Simulation summary

Compound  Space group  Method  Result
LaYLu4N6  C2, No. 5  DFT-PBEsol  unit cell volume (24 atoms) 338.1 Å³
RbSbCl3F  P1, No. 1  DFT (r2SCAN)  cell volume 189.1 Å³; number of formula units Z 1; volume per atom 31.52 Å³